1. Mn2B (I4/mcm): PBEsol volume of the conventional unit cell 102.0 Å³, number of formula units Z 4, volume per atom 8.498 Å³
2. PbSn3O4 (lead tin oxide) (Cm): rev-vdW-DF2 volume of the conventional unit cell 290.8 Å³, number of atoms in the cell 16
3. CsTlFe2I8 (cesium thallium iron iodide) (P-3): r²SCAN+U+rVV10 volume of the conventional unit cell (Z = 1) 523.4 Å³
4. TiZrHfGeO8 (P2): PBE volume of the conventional unit cell (Z = 1) 154.4 Å³
5. Co-Rh-Pt compound CoRhPt (P3m1): r2SCAN volume of the conventional unit cell 40.71 Å³, number of atoms in the cell 3, volume per atom 13.57 Å³
6. Nb4AlC3 (P63/mmc): RPBE volume of the conventional unit cell (Z = 2) 211.4 Å³
7. BiNbTe4 (bismuth niobium telluride) (Pmn21): PBE+D3(BJ) volume of the conventional unit cell 360.3 Å³, number of atoms in the cell 12
8. Ti-Al compound TiAl (P-6m2): r2SCAN volume of the conventional unit cell (Z = 1) 33.02 Å³
9. GaBO2S (Ima2): PBEsol volume of the conventional unit cell 266.9 Å³, number of atoms in the cell 20, volume per atom 13.35 Å³
10. BeZnSi2N4 (P21): HSE06 volume of the conventional unit cell (Z = 2) 148.8 Å³
11. ScAlN2 (scandium aluminum nitride) (Pmn21): PBEsol volume of the conventional unit cell (8 atoms) 97.71 Å³
12. CoTiN2 (P3m1): PBEsol volume of the conventional unit cell 38.16 Å³, number of formula units Z 1
13. TiSiTa2C4 (P2/m): PBEsol volume of the conventional unit cell 80.80 Å³, number of formula units Z 1, volume per atom 10.10 Å³
14. W2TiIrO8 (tungsten titanium iridium oxide) (Cmm2): PBEsol volume of the conventional unit cell (Z = 2) 261.0 Å³
15. Ni3S2 (Cmcm): r2SCAN volume of the conventional unit cell (Z = 4) 240.2 Å³
16. Zr-Ir-Zn compound Zr2Ir2Zn (P4/mbm): PBEsol volume of the conventional unit cell (10 atoms) 178.2 Å³
17. Nb-Rh compound Nb8Rh (I4/mmm): r2SCAN volume of the conventional unit cell (18 atoms) 313.9 Å³, volume per atom 17.44 Å³
18. Sn5C (tin carbide) (P3m1): LDA volume of the conventional unit cell (Z = 1) 160.8 Å³
19. BaCaRu2O6 (barium calcium ruthenium oxide) (I-42m): LDA volume of the conventional unit cell (20 atoms) 232.9 Å³, volume per atom 11.64 Å³
20. PtGe3SSe3 (R3m): SevenNet-0 (machine-learned potential) (remark: doubtful: it relaxed to a cell whose proportions differ from the given one's by over 8%) volume of the conventional unit cell (hexagonal axes, Z = 3) 524.2 Å³
21. NaSi2N3 (Cmc21): r²SCAN+D3(BJ) volume of the conventional unit cell (Z = 4) 250.1 Å³, volume per atom 10.42 Å³
22. BaAgSn6 (P4/mmm): PBEsol volume of the conventional unit cell (8 atoms) 235.1 Å³, volume per atom 29.38 Å³
23. RhCuAs (rhodium copper arsenide) (F-43m): vdW-DF3-opt1 volume of the conventional unit cell (Z = 4) 183.6 Å³
24. Ca2Mg3Ga (Cm): r2SCAN volume of the conventional unit cell (Z = 2) 324.0 Å³